Zr₆RuSb₂ in #189 | r2SCAN meta-GGA | total magnetic moment: 0.00 μB per formula unit
SrPd5Sn3 in Pnma | r2SCAN meta-GGA | total magnetic moment: 0.00 μB per formula unit
MgRh₄SbAs₂ in #123 | DFT (PBE) | total magnetic moment: 0.00 μB per formula unit
C₂₀H₁₆Br₄FeS₈Se₈ in #2 | SCAN+rVV10 (remark: another spin order may be lower) | total magnetic moment: 4.81 μB per formula unit
Fe₂PdS₄ in #14 | r2SCAN+rVV10 | total magnetic moment: 0.00 μB per formula unit
FeMoSi₂ in #4 | DFT (PBE) (remark: other calculations of this phase find no net moment) | total magnetic moment: 0.67 μB per formula unit
ZrVF₆ in #139 | DFT (PBE) | total magnetic moment: 0.00 μB per formula unit
YMoGa in P4/nmm | HSE06 hybrid DFT (remark: another spin order may be lower) | total magnetic moment: 0.62 μB per formula unit